DFT results

r²SCAN+rVV10 run on Al1 Ga1 S3 (Cmc21, No. 36) finished: C11 = 144 GPa, C12 = 19.2 GPa, C13 = 37.7 GPa, C22 = 44.2 GPa, C23 = 7.9 GPa, C33 = 184 GPa
r²SCAN+rVV10 run on Ca4As3 (Pbam) finished: C44 = 30.8 GPa, C55 = 33.3 GPa, C66 = 33.4 GPa
DFT-r2SCAN run on Ba3 Cl2 Cu2 O4 (Pmma, No. 51) finished: C44 = 23.3 GPa, C55 = 15.8 GPa, C66 = 31.0 GPa
DFT-r2SCAN run on Ba3 Mo2 O9 (R-3c, No. 167) finished: C11 = 157 GPa, C12 = 63.9 GPa, C13 = 33.0 GPa, C33 = 127 GPa, C44 = 10.5 GPa, C14 = -2.0 GPa
DFT-r2SCAN run on Nb2 O12 Y5 (C2/m, No. 12) finished: C11 = 279 GPa, C12 = 99.9 GPa, C13 = 119 GPa, C22 = 292 GPa, C23 = 91.0 GPa, C33 = 261 GPa
DFT-r2SCAN run on Ge1 Ni9 Ti2 (P4/mmm, No. 123) finished: C11 = 312 GPa, C12 = 163 GPa, C13 = 167 GPa, C33 = 307 GPa, C44 = 137 GPa, C66 = 133 GPa
DFT-r2SCAN run on K2 Mo1 O8 P1 Sm1 (Ibca, No. 73) finished: C44 = 16.2 GPa, C55 = 8.4 GPa, C66 = 25.7 GPa
DFT-r2SCAN run on VZn6 (Fm-3m) finished: C11 = 124 GPa, C12 = 74.3 GPa, C44 = 61.1 GPa
DFT-r2SCAN run on Sr6GaSi2 (Immm) finished: C44 = 16.2 GPa, C55 = 13.7 GPa, C66 = 19.9 GPa
DFT-r2SCAN run on Cu1 In1 Ni4 (F-43m, No. 216) finished: C11 = 235 GPa, C12 = 136 GPa, C44 = 65.6 GPa
r²SCAN+rVV10 run on P2 S7 (P21/c, No. 14) finished: C44 = 2.9 GPa, C55 = 7.9 GPa, C66 = 4.9 GPa, C15 = -2.9 GPa, C25 = 0.8 GPa, C35 = 3.6 GPa
r²SCAN+rVV10 run on C13H21NO2 (P-1) finished: C45 = 5.0 GPa, C46 = 1.0 GPa, C56 = 2.7 GPa
r²SCAN+U run on C2 Mg1 O6 V1 (R-3, No. 148) finished: C15 = -7.7 GPa
DFT-r2SCAN run on As1 Cu2 S3 (Cc, No. 9) finished: C44 = 9.4 GPa, C55 = 7.2 GPa, C66 = 32.4 GPa, C15 = 1.0 GPa, C25 = -10.2 GPa, C35 = -10.4 GPa
r²SCAN+rVV10 run on (N2H5)4(P4O12) (P-1) finished: C11 = 50.3 GPa, C12 = 22.3 GPa, C13 = 13.7 GPa, C22 = 49.8 GPa, C23 = 20.5 GPa, C33 = 35.7 GPa
DFT-r2SCAN run on Cr5 S8 (C2/m, No. 12) finished: C44 = 54.8 GPa, C55 = 44.9 GPa, C66 = 47.7 GPa, C15 = -1.5 GPa, C25 = -1.8 GPa, C35 = 7.8 GPa
DFT-r2SCAN run on D024 HfPd3 (P63/mmc) finished: C11 = 330 GPa, C12 = 136 GPa, C13 = 124 GPa, C33 = 338 GPa, C44 = 76.8 GPa
r²SCAN+rVV10 run on Sc2SbTe (P4/mmm) finished: C11 = 125 GPa, C12 = 69.6 GPa, C13 = 21.6 GPa, C33 = 174 GPa, C44 = 29.1 GPa, C66 = 75.5 GPa
r²SCAN+rVV10 run on ZnC2O4N4H6 (Pc) finished: C46 = 1.4 GPa
DFT-r2SCAN run on Ga1 Ni9 Zn2 (P4/mmm, No. 123) finished: C11 = 252 GPa, C12 = 169 GPa, C13 = 169 GPa, C33 = 251 GPa, C44 = 127 GPa, C66 = 126 GPa
DFT-r2SCAN run on Ga1 Pd8 Si2 (C2/m, No. 12) finished: C46 = 2.2 GPa
DFT-r2SCAN run on Al2 Cu2 Pt2 Sc1 Ti1 (P-4m2, No. 115) finished: C11 = 257 GPa, C12 = 80.3 GPa, C13 = 141 GPa, C33 = 189 GPa, C44 = 68.4 GPa, C66 = 21.5 GPa
r²SCAN+rVV10 run on Ge1 Ir1 Se4 (C2/m, No. 12) finished: C46 = -11.2 GPa
DFT-r2SCAN run on Mg2 Pd3 Sr1 (P6/mmm, No. 191) finished: C11 = 122 GPa, C12 = 45.5 GPa, C13 = 52.7 GPa, C33 = 145 GPa, C44 = 32.7 GPa
DFT-r2SCAN run on In1 O6 Sb1 Sr2 (C2/m, No. 12) finished: C11 = 265 GPa, C12 = 84.6 GPa, C13 = 113 GPa, C22 = 261 GPa, C23 = 101 GPa, C33 = 265 GPa
DFT-r2SCAN run on Ag1 Al4 Ba3 (Pmmn, No. 59) finished: C11 = 47.3 GPa, C12 = 20.2 GPa, C13 = 22.8 GPa, C22 = 46.3 GPa, C23 = 14.8 GPa, C33 = 69.0 GPa
DFT-r2SCAN run on Ni1 P1 V1 (Pnma, No. 62) finished: C44 = 109 GPa, C55 = 110 GPa, C66 = 134 GPa
r²SCAN+U and HSE06 run on Bi2MnPdO6 (R3) finished: C11 = 196 GPa, C12 = 121 GPa, C13 = 67.1 GPa, C33 = 131 GPa, C44 = 52.9 GPa, C14 = 4.1 GPa
r²SCAN+rVV10 and r²SCAN run on ordered Mg0.5Zn0.5Se (Cm, No. 8) finished: C46 = 7.1 GPa
DFT-r2SCAN run on B4 Cr1 Ho1 (Pbam, No. 55) finished: C11 = 526 GPa, C12 = 68.7 GPa, C13 = 71.7 GPa, C22 = 522 GPa, C23 = 77.2 GPa, C33 = 408 GPa
DFT-r2SCAN run on Ge2 S14 Y6 Zn1 (P3, No. 143) finished: C15 = -1.5 GPa
DFT-r2SCAN run on Zr5Si2Sb2 (Cmce) finished: C44 = 51.8 GPa, C55 = 65.8 GPa, C66 = 2.3 GPa